Computed values

Task: estimate the MACE-MPA-0 (machine-learned potential) result for rhombohedral PbB2HfS6 (#148).
Answer: cell volume (hexagonal axes) 658.9 Å³, number of atoms in the cell 30 and volume per atom 21.96 Å³

Task: estimate the HSE06+D3 result for monoclinic C6H6IN (#11).
Answer: cell volume 344.1 Å³ and number of formula units Z 2